Simulation summary

We ran r2SCAN+rVV10 with HSE06 band edges on an As-on-Sn antisite defect in chalcopyrite MgSnAs₂ [#122] and found that its zero-phonon energy for hole capture at a centre of charge 0 is 0.87 eV, its lattice relaxation energy for hole capture by the 0 charge state is 0.17 eV, its ⟨ħω⟩ (h⁺ capture, initial q = 0) is 24 meV, its HR factor S, lower limit (h⁺ capture, charge state 0) is 7.2, its classical hole capture barrier (q = 0) is 0.69 eV and its emission peak energy for radiative hole capture in charge state 0 is 0.69 eV.
We ran r2SCAN with HSE06 band edges on interstitial H in AlVO4 [P-1] and found that its zero-phonon energy for hole capture at a centre of charge 0 is 3.26 eV, its lattice relaxation energy for hole capture by the 0 charge state is 1.07 eV, its ⟨ħω⟩ (h⁺ capture, initial q = 0) is 85 meV, its HR factor S, lower limit (h⁺ capture, charge state 0) is 12.6, its classical hole capture barrier (q = 0) is 1.13 eV and its emission peak energy for radiative hole capture in charge state 0 is 2.20 eV.
When N substituting for O in strontium zinc oxide (SrZnO₂) [#62] (site 4c at 0.26 0.25 0.46) is calculated with r2SCAN with HSE06 band edges, the zero-phonon energy for hole capture at a centre of charge -1 is 2.12 eV, the lattice relaxation energy for hole capture by the -1 charge state is 0.75 eV, the ⟨ħω⟩ (h⁺ capture, initial q = -1) is 46 meV, the HR factor S, lower limit (h⁺ capture, charge state -1) is 16.4, the classical hole capture barrier (q = -1) is 0.62 eV and the emission peak energy for radiative hole capture in charge state -1 is 1.36 eV.
When the H interstitial in potassium beryllium phosphate (KBePO₄) [#33] is calculated with r2SCAN with HSE06 band edges, the zero-phonon energy for hole capture at a centre of charge -1 is 3.78 eV and the emission FWHM at 300 K for hole capture in charge state -1 is 0.96 eV.
We ran r2SCAN with HSE06 band edges on Li substituting for Mg in Mg₂InPN₄ [#31] (remark: further charges may be stable) and found that its no-phonon line energy for electron trapping by the defect in charge state 0 is 2.28 eV, its relaxation energy for electron capture in charge state 0 is 0.76 eV, its average phonon energy for electron capture in charge state 0 is 70 meV, its lower bound on the electron–phonon coupling strength (Huang–Rhys S) for electron capture at defect charge 0 is 10.9, its classical energy barrier to non-radiative electron capture by the defect in charge state 0 is 0.76 eV and its PL band maximum ħω_max for radiative capture of a CBM electron in charge state 0 is 1.52 eV.
We ran r2SCAN+rVV10 with HSE06 band edges on a C vacancy defect in CdC₄N₂H₄Cl₂ [#12] and found that its no-phonon line energy for electron trapping by the defect in charge state +1 is 2.26 eV, its relaxation energy for electron capture in charge state +1 is 0.73 eV, its average phonon energy for electron capture in charge state +1 is 67 meV, its classical energy barrier to non-radiative electron capture by the defect in charge state +1 is 0.79 eV, its PL band maximum ħω_max for radiative capture of a CBM electron in charge state +1 is 1.52 eV and its emission FWHM at 300 K for electron capture in charge state +1 is 0.56 eV.
We ran r2SCAN+rVV10 with HSE06 band edges on Tm vacancy in TmOI [P4/nmm] (remark: further charges may be stable) and found that its no-phonon line energy for electron trapping by the defect in charge state -2 is 3.04 eV.
When a Si vacancy defect in Sr₂SiS₄ [#11] is calculated with r2SCAN with HSE06 band edges (remark: further charges may be stable; By its imaginary polar vibration the perfect crystal would distort at 0 K, and these numbers are for the undistorted form), the zero-phonon energy for hole capture at a centre of charge -4 is 2.24 eV, the lattice relaxation energy for hole capture by the -4 charge state is 0.85 eV, the ⟨ħω⟩ (h⁺ capture, initial q = -4) is 21 meV, the HR factor S, lower limit (h⁺ capture, charge state -4) is 40.0, the classical hole capture barrier (q = -4) is 0.57 eV and the emission peak energy for radiative hole capture in charge state -4 is 1.39 eV.